DFT results

formula, space group, system, theory, remark, result, experimental value
LaRhPdSi2, I-4m2, "(100) surface, 4.1 Å film", PBEsol+DMFT, -, Sommerfeld constant 11.075 mJ/(mol K²), -
MnCo2Sn4, "R-3m, No. 166", -, PBEsol+DMFT, -, Sommerfeld constant 15.183 mJ/(mol K²), -
CoNiAgAl3, "I4/mmm, No. 139", "100% unlike-species pairs, I4/mmm ordering", PBEsol+DMFT, -, Sommerfeld constant 9.792 mJ/(mol K²), -
Ba2YVO6, "Fm-3m, No. 225", -, DFT-r2SCAN, -, constant-volume heat capacity at 50 K 46 J/(mol K); constant-volume heat capacity at 100 K 106 J/(mol K); constant-volume heat capacity at 200 K 176 J/(mol K); constant-volume heat capacity at 298 K 207 J/(mol K); constant-volume heat capacity at 600 K 237 J/(mol K); constant-volume heat capacity at 1000 K 245 J/(mol K), -
sarcopside-type Mg3(PO4)2, -, -, DFT-r2SCAN, -, 50 K vibrational entropy 5 J/(mol K); 100 K vibrational entropy 31 J/(mol K); 200 K vibrational entropy 107 J/(mol K); 298 K vibrational entropy 181 J/(mol K); 600 K vibrational entropy 354 J/(mol K); 1000 K vibrational entropy 504 J/(mol K), "standard entropy = 189.2 J/(mol K) (farringtonite, 298 K)"
Sr4Hf3RuO12, P4/mmm, -, PBEsol+DMFT, -, Sommerfeld constant 38.70 mJ/(mol K²), -
SrNiZn2Ga, "Imm2, No. 44", -, DFT-r2SCAN, -, energy above hull (E_hull) 104 meV/atom; atomization energy per atom 2.71 eV atom⁻¹; density of states at the Fermi level 0.44 per eV per atom; unenhanced Sommerfeld coefficient γ 5.20 mJ/(mol K²); ρ_calc 6.08 g/cm3, -
ZrNbCN, P4/mmm, -, PET-OMAD-S (machine-learned potential), -, lowest zone-centre optic mode frequency (negative when imaginary) 180.2 cm⁻¹; mean coefficient of linear thermal expansion at T = 300 K 5.992 ×10⁻⁶ K⁻¹; α_⊥c(300 K) 7.051 ×10⁻⁶ K⁻¹; linear expansion coefficient α_∥c at 300 K 3.876 ×10⁻⁶ K⁻¹; mode-averaged Grüneisen parameter at T = 300 K 1.669; Cp (300 K) 77.28 J/(mol K), -
BaGa2SiSe6, "P1, No. 1", -, "r2SCAN, quasi-harmonic to first order, at constant pressure, with the electrons' part, if any", -, C_p(300 K) from r2SCAN 235 J/(mol K), -
WRu2, "C2/m, No. 12", -, DFT-r2SCAN, -, energy above hull (E_hull) 62 meV/atom; atomization energy per atom 6.84 eV atom⁻¹; density of states at the Fermi level 0.69 per eV per atom; unenhanced Sommerfeld coefficient γ 4.89 mJ/(mol K²); ρ_calc 14.9 g/cm3; spin-orbit-corrected formation energy per atom 0.021 eV atom⁻¹, -
amorphous 23.5La2O3–40.7TiO2–35.8ZrO2 (mol%), -, -, r2SCAN+rVV10, a learned potential made the glass, vibrational entropy at 300 K 2.51 k_B per atom; zero-point energy per atom 64.2 meV/atom, -
PtAg8, "I4/mmm, No. 139", -, DFT-r2SCAN, -, energy above hull (E_hull) 9 meV/atom; atomization energy per atom 3.20 eV atom⁻¹; density of states at the Fermi level 0.25 per eV per atom; unenhanced Sommerfeld coefficient γ 5.22 mJ/(mol K²); ρ_calc 11.51 g/cm3; spin-orbit-corrected formation energy per atom -0.006 eV atom⁻¹, -
Zr4CoN2, "Cmcm, No. 63", -, "a learned potential, quasi-harmonic to first order, at constant pressure, without any electrons' part, on a structure that the potential relaxed and DFT didn't", -, C_p at 300 K (MLIP) 150.5 J/(mol K), -
GaV3O9, C2/m, -, "a learned potential, harmonic, at constant volume, without any electrons' part, on a structure that the potential relaxed and DFT didn't", -, "constant-volume heat capacity C_V at 298 K (MLIP, harmonic approximation) 233 J/(mol K)", -
BaY2Si3O10, "P21/m, No. 11", -, DFT-r2SCAN, -, constant-volume heat capacity at 50 K 48 J/(mol K); constant-volume heat capacity at 100 K 117 J/(mol K); constant-volume heat capacity at 200 K 216 J/(mol K); constant-volume heat capacity at 298 K 275 J/(mol K); constant-volume heat capacity at 600 K 354 J/(mol K); constant-volume heat capacity at 1000 K 381 J/(mol K), -
Ir3Ge7-type Mo3Sb7, -, -, DFT-r2SCAN, -, constant-volume heat capacity at 50 K 92 J/(mol K); constant-volume heat capacity at 100 K 178 J/(mol K); constant-volume heat capacity at 200 K 227 J/(mol K); constant-volume heat capacity at 298 K 239 J/(mol K); constant-volume heat capacity at 600 K 247 J/(mol K); constant-volume heat capacity at 1000 K 248 J/(mol K), -
BaLaSe2, P63/mmc, -, r2SCAN+rVV10, -, energy above hull (E_hull) 50 meV/atom; atomization energy per atom 5.25 eV atom⁻¹; density of states at the Fermi level 0.50 per eV per atom; unenhanced Sommerfeld coefficient γ 4.72 mJ/(mol K²); ρ_calc 5.74 g/cm3, -
La12In3Sn, "P4/mmm, No. 123", -, DFT-r2SCAN, -, energy above hull (E_hull) 3 meV/atom; atomization energy per atom 4.03 eV atom⁻¹; density of states at the Fermi level 1.18 per eV per atom; unenhanced Sommerfeld coefficient γ 44.6 mJ/(mol K²); ρ_calc 6.77 g/cm3; spin-orbit-corrected formation energy per atom -0.430 eV atom⁻¹, -
Hf3Co2Cu, "P4/mmm, No. 123", -, DFT-r2SCAN, -, energy above hull (E_hull) 31 meV/atom; atomization energy per atom 5.71 eV atom⁻¹; density of states at the Fermi level 0.47 per eV per atom; unenhanced Sommerfeld coefficient γ 6.72 mJ/(mol K²); ρ_calc 12.25 g/cm3; spin-orbit-corrected formation energy per atom -0.311 eV atom⁻¹, -
Y2MnCu3Ga4, P-4m2, -, DFT-r2SCAN, -, energy above hull (E_hull) 25 meV/atom; atomization energy per atom 3.92 eV atom⁻¹; density of states at the Fermi level 0.43 per eV per atom; unenhanced Sommerfeld coefficient γ 10.2 mJ/(mol K²); ρ_calc 6.78 g/cm3, -
LaY2Au2Zn2Si4, Immm, -, DFT-r2SCAN, -, energy above hull (E_hull) 86 meV/atom; atomization energy per atom 4.36 eV atom⁻¹; density of states at the Fermi level 0.32 per eV per atom; unenhanced Sommerfeld coefficient γ 8.2 mJ/(mol K²); ρ_calc 7.29 g/cm3; spin-orbit-corrected formation energy per atom -0.676 eV atom⁻¹, -
ZrCu, Pm-3m, -, DFT-r2SCAN, -, energy above hull (E_hull) 46 meV/atom; atomization energy per atom 4.91 eV atom⁻¹; density of states at the Fermi level 0.52 per eV per atom; unenhanced Sommerfeld coefficient γ 2.46 mJ/(mol K²); ρ_calc 7.40 g/cm3, ZrCu (amorphous): density = 7.3 g/cm³ (melt-spun metallic glass ribbon)
Ba6PtAu5, Cmmm, -, DFT-r2SCAN, -, energy above hull (E_hull) 32 meV/atom; atomization energy per atom 3.69 eV atom⁻¹; density of states at the Fermi level 0.75 per eV per atom; unenhanced Sommerfeld coefficient γ 21.2 mJ/(mol K²); ρ_calc 8.95 g/cm3; spin-orbit-corrected formation energy per atom -0.753 eV atom⁻¹, -
Zr3SnCN, P-3m1, -, DFT-r2SCAN, -, energy above hull (E_hull) 43 meV/atom; atomization energy per atom 6.65 eV atom⁻¹; density of states at the Fermi level 0.22 per eV per atom; unenhanced Sommerfeld coefficient γ 3.06 mJ/(mol K²); ρ_calc 7.28 g/cm3; spin-orbit-corrected formation energy per atom -1.195 eV atom⁻¹, -